Simulation summary

Crystal & Space group & Method & Tuned short-range exact-exchange admixture [%] & Spread of the Wannier function used for tuning [Å²] \\
\hline
Ag2 Al1 In1 Se4 & I$\bar{4}$ & an optimally tuned hybrid (PBE-based) & 33.5 & 2.41 \\
Ag2 Al1 In1 O4 & P$\bar{3}$m1 & an optimally tuned hybrid (PBE-based) & 34.3 & 0.90 \\
Ag1 Ga1 Te2 & I$\bar{4}$2d & an optimally tuned hybrid (PBE-based) & 30.2 & 3.19 \\
Hg1 Mg1 S4 Zn2 & I$\bar{4}$2m & an optimally tuned hybrid (PBE-based) & 29.5 & 3.45 \\
CsSrP & P4/nmm & an optimally tuned hybrid (PBE-based) & 24.7 & 4.36 \\